{"compound": "Ba6Bi2NSb", "space_group": "P21/c, #14", "method": "r2SCAN+SOC", "valence spin splitting [meV]": 0.00, "valence spin splitting coefficient α [eV Å]": 0.00, "conduction spin splitting [meV]": 0.00, "conduction spin splitting coefficient α [eV Å]": 0.00}
{"compound": "3R-Se2W", "system": "selenium on the tungsten site", "method": "DD-RSH-CAM", "transition level above valence band (+1/0) [eV]": 0.10, "transition level below conduction band (+1/0) [eV]": 1.45, "transition level above valence band (0/-1) [eV]": 0.80, "transition level below conduction band (0/-1) [eV]": 0.74, "transition level above valence band (-1/-2) [eV]": 1.39, "transition level below conduction band (-1/-2) [eV]": 0.16}
{"compound": "Na7In3Se8", "space_group": "P-1", "method": "r2SCAN+rVV10", "electron density of states mass [m_e]": 0.22, "effective density of conduction states at 300 K [per cm³]": 2.5e+18, "distance to the next conduction band [eV]": 0.68, "hole mass [m_e]": 1.0, "hole density of states mass [m_e]": 1.2, "effective density of valence states at 300 K [per cm³]": 3.5e+19}
{"compound": "Br7CsK2Sn2", "space_group": "Imm2, #44", "method": "r2SCAN+rVV10", "distance to the next valence band [eV]": 0.44}
{"compound": "F7Fe6O5", "space_group": "P1, #1", "method": "r2SCAN+U shifted to the HSE06 gap", "refractive index at long wavelengths": 2.02, "electronic permittivity": 4.09, "refractive index at 589 nm": 2.06, "birefringence at long wavelengths": 0.267, "birefringence at 589 nm": 0.306, "onset of direct absorption at 1 per μm [eV]": 1.80}
{"compound": "FeNb2Ta3", "space_group": "Cmmm, #65", "system": "neutral tantalum on the niobium site, 24-atom cell", "method": "HSE", "density of states within about 0.4 eV of the Fermi level [states/eV per atom]": 0.908, "spin polarisation near the Fermi level [%]": 4.51, "largest spin moment on one atom [μB]": 2.872}
{"compound": "MnO16P4Sn3", "space_group": "Pm, #6", "method": "r2SCAN+U", "density [g/cm³]": 4.19}
{"compound": "Hf2W3Zn", "space_group": "R-3m, #166", "method": "r²SCAN", "calculated band gap [eV]": 0.0}
{"compound": "B4Ni4Rh3", "space_group": "Immm, #71", "method": "r²SCAN", "bulk modulus [GPa]": 281}
{"compound": "Cd2Na7", "space_group": "P-3m1, #164", "system": "(10-11) surface", "method": "r2SCAN+rVV10", "surface energy [J/m2]": 0.3}
{"compound": "trigonal Sc2C (0001) grown on monoclinic Y2SiO5 (20-1), coincidence cell 2", "method": "r2SCAN+rVV10", "remark": "this method failed a lab check: work of separation", "work of separation [J/m²]": 1.38}
{"compound": "amorphous Ge0.3P0.1Se0.6", "method": "r2SCAN+rVV10", "remark": "a learned potential made the glass", "electronic dielectric constant": 6.78, "static dielectric constant": 9.74}
{"compound": "GaIn4N2Sb3", "space_group": "R3m, #160", "method": "r²SCAN", "lowest optical phonon at the zone centre (negative if imaginary) [cm⁻¹]": 24.40}
{"compound": "Ag4Ba4Si2Te9", "space_group": "Pbam, #55", "system": "neutral barium vacancy, Ba-rich", "method": "r2SCAN+rVV10", "unrelaxed formation energy [eV]": 5.33, "change of net moment [μB]": 0.0}
{"compound": "alluaudite-type As3Cu4KO12", "method": "r2SCAN+U", "energy above hull [meV/atom]": 0.0, "density [g/cm³]": 4.76}
{"compound": "LaCu0.625Ga0.375O3", "space_group": "R-3c, #167", "system": "random alloy", "method": "r²SCAN", "mean nearest neighbour distances (Cu–O) [Å]": 1.97, "mean nearest neighbour distances (Ga–O) [Å]": 1.97}
{"compound": "La5OSn3", "space_group": "P63/mcm, #193", "method": "r²SCAN", "wavelength (dip in reflectance) [nm]": 670, "reflectance (dip in reflectance) [%]": 41}
{"compound": "HoB2", "space_group": "P6/mmm", "system": "(10-10) surface, ending in half a plane of Ho over B", "method": "r²SCAN", "tensile surface stress averaged over directions [N/m]": 1.8}
{"compound": "skutterudite Ge12Pt4Sr", "method": "r²SCAN", "energy of formation [eV/atom]": -0.4}
{"compound": "ordered Ba0.5Sr0.5Mg2", "space_group": "Imm2, #44", "method": "GGA-PBEsol", "volume [Å³/atom]": 33}
{"compound": "trigonal SiO2 (10-10) grown on orthorhombic InGaN2 (010) [wurtzite (10-10)]", "method": "r2SCAN+rVV10", "shortest distance across [Å]": 1.77}
{"compound": "CoFe3Ni4", "space_group": "Cmm2, #35", "method": "GGA-PBEsol", "volume [Å³/atom]": 11}
{"compound": "Ac3Cu2CmO8", "space_group": "P4mm", "method": "r2SCAN+U", "states at Fermi level with spin-orbit coupling [per eV per atom]": 0.32}
{"compound": "AgCdInS3", "space_group": "Cm, #8", "system": "cadmium on the silver site, in the growth that favours it most", "method": "r2SCAN+rVV10 with HSE06 band edges", "formation energy with Fermi level at valence band top (charge +1) [eV]": -0.47, "formation energy with Fermi level at valence band top (charge 0) [eV]": 0.76}
{"compound": "AuSnTb", "space_group": "P63mc, #186", "method": "r²SCAN", "volume [Å³/atom]": 24}
{"compound": "As2Pd4SbSr", "space_group": "P4/mmm, #123", "method": "r²SCAN", "states at the Fermi level [per eV per atom]": 0.41}
{"compound": "AlSn3V12", "space_group": "Pmmm, #47", "method": "r²SCAN", "states at the Fermi level per eV per atom of its element (V 3d)": 0.72, "states at the Fermi level per eV per atom of its element (Al 3p)": 0.24, "states at the Fermi level per eV per atom of its element (Sn 5s)": 0.015, "states at the Fermi level per eV per atom of its element (Sn 5p)": 0.14}
{"compound": "Ag2P2Se7", "space_group": "C2/m", "method": "r²SCAN", "volume [Å³/atom]": 26}
{"compound": "AsB2P", "space_group": "I-42d, #122", "system": "electrons", "method": "r2SCAN+SOC", "Seebeck coefficient at 300 K (doping 1e+18 per cm³) [μV/K]": -475, "Seebeck coefficient at 300 K (doping 1e+19 per cm³) [μV/K]": -286, "Seebeck coefficient at 300 K (doping 1e+20 per cm³) [μV/K]": -137, "Seebeck coefficient at 300 K (doping 1e+21 per cm³) [μV/K]": -40}
{"compound": "Be3Se4Zn", "space_group": "P-43m, #215", "system": "(100) surface, top layer a half-occupied layer of Be, then 2 Se", "method": "r²SCAN", "empty surface states below conduction bottom [eV]": 0.41, "tensile surface stress averaged over directions [N/m]": -0.7}
{"compound": "BBeMg2N3", "space_group": "P63/mmc, #194", "method": "r²SCAN", "energy of formation [eV/atom]": -1.0}
{"compound": "Al2CaF2O8Sr5", "space_group": "Fmm2, #42", "system": "strontium vacancy, site 8d at 0.17 0 0.34", "method": "HSE", "remark": "further charges may be stable", "transition level above valence band (+2/0) [eV]": 0.04, "transition level below conduction band (+2/0) [eV]": 5.96, "transition level above valence band (0/-2) [eV]": 0.90, "transition level below conduction band (0/-2) [eV]": 5.09}